{"compound": "BiScWO6", "space_group": "P-31c", "method": "r2SCAN shifted to the HSE06 gap with spin–orbit coupling", "computed absorption onset energy minus bandgap [eV]": 0.68, "direct absorption onset at α = 10 μm⁻¹ [eV]": 3.45, "absorption coefficient at 589 nm from direct transitions [per μm]": 0.00, "maximum theoretical PV efficiency for a 0.5-micrometer-thick absorber (direct absorption only) [%]": 4.5}
{"compound": "GeLi2S4Sr", "space_group": "I-42m, tetragonal", "system": "H_i", "method": "r2SCAN with HSE06 band edges", "charge-state transition level (+1/−1) referenced to the VBM [eV]": 2.15, "charge-state transition level (+1/−1) under the CBM [eV]": 1.09}
{"compound": "GaMoO2", "space_group": "P21/m, monoclinic", "method": "r2SCAN", "formation energy per atom [eV/atom]": -1.53}
{"compound": "LaN5NbTi3", "space_group": "Pmmn, orthorhombic", "method": "PBEsol", "computed E_gap [eV]": 0.00}
{"compound": "BrIPb", "space_group": "Pnma, orthorhombic", "system": "Bi_Pb, growth conditions most conducive to defect formation", "method": "r2SCAN+rVV10 with HSE06 band edges", "remark": "further charges may be stable", "formation energy ΔEf with the Fermi level at the center of the bandgap [eV]": 1.11}
{"compound": "α-HIO3", "method": "r2SCAN+rVV10 and r2SCAN", "maximum squared thickness-shear coupling factor [%]": 20.2, "largest effective e31 of a substrate-clamped film [C/m²]": 0.72, "largest energy harvesting figure of merit e31,f²/ε [GPa]": 6.1}
{"compound": "BeCsMnS3", "space_group": "Cmcm, orthorhombic", "method": "r2SCAN", "V/N [Å³/atom]": 22.7}
{"compound": "ordered Mg0.25Hg0.75S0.625Se0.375", "space_group": "P3m1, trigonal", "system": "(11-20) plane strained biaxially by -1.2%", "method": "BEEF-vdW", "V/N [Å³/atom]": 27.8}
{"compound": "MgHf2", "space_group": "R-3m", "method": "PET-MAD-S 1.6 (machine-learned potential)", "single-crystal elastic constant C44 [GPa]": 28.72, "ω_max(Γ) of the simulation cell [cm^-1]": 224.9, "Poisson's ratio (Voigt–Reuss–Hill average)": 0.291, "longitudinal sound velocity vl (polycrystalline) [km/s]": 3.488, "aggregate shear-wave velocity VS [km/s]": 1.895, "θD^el [K]": 222.7}
{"compound": "AgCaPdSr", "space_group": "F-43m, cubic", "method": "r2SCAN", "plasma frequency [eV]": 5.15, "root-mean-square Fermi velocity [×10⁵ m/s]": 6.92, "bulk resistivity × electron mean free path [×10⁻¹⁶ Ω m²]": 14.6}
{"compound": "ClO6PaTe", "space_group": "Imma, orthorhombic", "method": "r2SCAN", "energy above the hull (EAH) [meV atom⁻¹]": 90, "cohesive energy (E_coh) [eV/atom]": 4.86, "density [g/cm3]": 4.98, "spin-orbit-corrected formation energy per atom [eV/atom]": -1.860}
{"compound": "CaCrO4Rb", "space_group": "P21/m, monoclinic", "method": "r2SCAN+U", "energy above the hull (EAH) [meV atom⁻¹]": 82, "density [g/cm3]": 3.36}
{"compound": "AuSn2Zr6", "space_group": "P31m, trigonal", "system": "neutral Sn_i, 27-atom cell, chemical potentials of the pure elements", "method": "HSE06", "remark": "doubtful: it includes the strain energy of another functional's geometry", "E_f [eV]": 1.78}
{"compound": "CH7P7O4", "space_group": "Pc, monoclinic", "system": "(100) plane strained biaxially by -1%", "method": "r2SCAN+D3(BJ)", "strain energy [meV atom⁻¹]": 0.220, "average of the two in-plane principal stresses (tension taken as positive) [GPa]": -0.283}
{"compound": "BiLi3Mg2O6", "space_group": "C2/m, monoclinic", "method": "r2SCAN-L", "V/N [Å³/atom]": 9.9}
{"compound": "AgKN2O6", "space_group": "P21/c, monoclinic", "method": "r2SCAN", "bulk modulus [GPa]": 26}
{"compound": "Fe2TiSi", "space_group": "Fm-3m", "system": "As on Si's site, in the growth that favours it most", "method": "r2SCAN with HSE06 band edges", "formation energy ΔEf with the Fermi level at the center of the bandgap [eV]": 1.44}
{"compound": "VAl", "space_group": "P21/m", "method": "r2SCAN", "plasma frequency [eV]": 0.35, "root-mean-square Fermi velocity [×10⁵ m/s]": 1.40, "bulk resistivity × electron mean free path [×10⁻¹⁶ Ω m²]": 661, "minimum unscreened plasma frequency [eV]": 0.28, "maximum Drude plasma frequency [eV]": 0.44, "best-axis ρλ [×10⁻¹⁶ Ω m²]": 426}
{"compound": "ordered Mg0.5Cd0.5SnP2", "space_group": "I-4, tetragonal", "system": "hole transport", "method": "r2SCAN with spin–orbit coupling", "Seebeck coefficient α for a doping density of 1e+18/cm³ at 300 K [μV K⁻¹]": 525, "Seebeck coefficient α for a doping density of 1e+19/cm³ at 300 K [μV K⁻¹]": 334, "Seebeck coefficient α for a doping density of 1e+20/cm³ at 300 K [μV K⁻¹]": 171, "Seebeck coefficient α for a doping density of 1e+21/cm³ at 300 K [μV K⁻¹]": 58}
{"compound": "La4CBi2", "space_group": "I4/mmm", "method": "r2SCAN+rVV10", "Vzz(C) [×10²¹ V/m²]": 0.60, "asymmetry parameter of the electric field gradient at C": 0.00, "Vzz(Bi) [×10²¹ V/m²]": -19.0, "asymmetry parameter of the electric field gradient at Bi": 0.00, "magnitude of CQ(Bi) [MHz]": 193, "highest NQR transition frequency for Bi [MHz]": 32.2}
{"compound": "Eu3CmV4O16", "space_group": "C222, orthorhombic", "method": "r2SCAN", "nearest-neighbour V–O distance [angstrom]": 1.71, "nearest-neighbour Eu–O distance [angstrom]": 2.36, "dNN(Cm–O) [angstrom]": 2.38}
{"compound": "2D heterostructure WTeS/PtSeS", "method": "r2SCAN+rVV10", "interface binding energy [meV/Å^2]": 16.2, "d_int [angstrom]": 3.31, "interlayer dipole step [eV]": -0.0331}
{"compound": "CsTbCdSe3", "space_group": "Cmcm", "method": "r2SCAN+rVV10", "elastic stiffness C44 [GPa]": 10.7, "elastic stiffness C55 [GPa]": 23.8, "elastic stiffness C66 [GPa]": 16.2}
{"compound": "BaCu2Se2", "space_group": "Pnma", "system": "neutral Cu vacancy, site 4c at 0.08 0.25 0.46, Cu-rich", "method": "r2SCAN", "defect formation energy without geometry optimisation [eV]": -0.12}